Simulation summary

r2SCAN with HSE06 band edges run on ZnNaP [P4/nmm, no. 129], Na_i center, in the growth regime where the defect forms most readily finished: formation energy E_f of the defect with charge +1 for a Fermi level at the top of the valence band = 0.66 eV, formation energy E_f of the defect with charge 0 for a Fermi level at the top of the valence band = 2.41 eV
r2SCAN+U run on MgCo2(PO4)2 [P21/c], at 600 K finished: percentage ratio of third-order to harmonic forces under classical thermal sampling = 19, percent 4-phonon contribution to τ⁻¹ of heat-carrying phonons = 20, wave-like tunneling share of κ_L in percent = 23
r2SCAN run on GaNaGe2O6 [C2/c, no. 15] finished: Na RMS displacement per axis at 0 K = 0.066 Å, Ga RMS displacement per axis at 0 K = 0.037 Å, Ge RMS displacement per axis at 0 K = 0.035 Å, O RMS displacement per axis at 0 K = 0.057 Å
PBE0 run on hafnium silicate (HfSiO4) [I4_1/amd, no. 141], V_Hf center finished: metastable acceptor ionization energy (0/-) = 2.36 eV, metastable double acceptor level (-/2-) above E_v = 1.94 eV, metastable triple acceptor level (2-/3-) above E_v = 2.72 eV
r2SCAN+rVV10 run on AgAu2GeSe4 [I222] finished: plasma energy ħω_p = 1.63 eV, rms Fermi velocity ⟨v_F²⟩^(1/2) = 1.85 ×10⁵ m/s, electrical resistivity times electron MFP = 36.4 ×10⁻¹⁶ Ω m², lowest Drude plasma frequency = 1.58 eV, maximum plasma energy ħω_p = 1.68 eV, ρ_0λ along the best axis = 32.9 ×10⁻¹⁶ Ω m²
r2SCAN run on Sc5GeS5 [C2/m, no. 12] finished: plasma energy ħω_p = 2.89 eV, rms Fermi velocity ⟨v_F²⟩^(1/2) = 5.46 ×10⁵ m/s, electrical resistivity times electron MFP = 32.8 ×10⁻¹⁶ Ω m², lowest Drude plasma frequency = 2.68 eV, maximum plasma energy ħω_p = 3.20 eV, ρ_0λ along the best axis = 27.1 ×10⁻¹⁶ Ω m²
r2SCAN run on ScTi2N2 [Immm] finished: scandium 3d occupation number per atom = 1.8, DOS-weighted average of E − E_F over occupied Sc 3d states = -2.20 eV, titanium 3d occupation number per atom = 2.6, DOS-weighted average of E − E_F over occupied Ti 3d states = -2.58 eV, nitrogen 2p occupation number per atom = 4.2, DOS-weighted average of E − E_F over occupied N 2p states = -4.95 eV
r2SCAN+rVV10 run on GaBa2AsO [P2_1/m, no. 11], temperature: 300 K finished: intragranular κ_lat along the a axis (grain size 100 nm) = 1.1 W/m-K, grain-interior phonon thermal conductivity parallel to b at 100 nm grain size = 1.6 W/m-K, c-axis lattice thermal conductivity of a single 100 nm grain = 1.0 W/m-K